Simulation summary

MgSiAsP (space group Cc) / r²SCAN / vibrational free energy (50 K): 48 meV/atom / vibrational free energy (100 K): 46 meV/atom / vibrational free energy (200 K): 34 meV/atom / vibrational free energy (298 K): 12 meV/atom / vibrational free energy (600 K): -94 meV/atom / vibrational free energy (1000 K): -292 meV/atom
Ni₈Co (space group No. 139) / r²SCAN / vibrational free energy (50 K): 40 meV/atom / vibrational free energy (100 K): 38 meV/atom / vibrational free energy (200 K): 26 meV/atom / vibrational free energy (298 K): 3 meV/atom / vibrational free energy (600 K): -108 meV/atom / vibrational free energy (1000 K): -313 meV/atom
hexagonal InFeO₃ / r2SCAN+U / vibrational free energy (50 K): 64 meV/atom / vibrational free energy (100 K): 63 meV/atom / vibrational free energy (200 K): 55 meV/atom / vibrational free energy (298 K): 39 meV/atom / vibrational free energy (600 K): -46 meV/atom / vibrational free energy (1000 K): -215 meV/atom
β-SbO2 (space group C2/c) / r²SCAN / vibrational free energy (50 K): 68 meV/atom / vibrational free energy (100 K): 66 meV/atom / vibrational free energy (200 K): 57 meV/atom / vibrational free energy (298 K): 41 meV/atom / vibrational free energy (600 K): -45 meV/atom / vibrational free energy (1000 K): -214 meV/atom